Computed values

Crystal & Space group & Functional & ΔH$_{f}$ [eV per atom] \\
\hline
Ga$_{8}$SnZn$_{6}$ & #148 & r²SCAN & 0.1 \\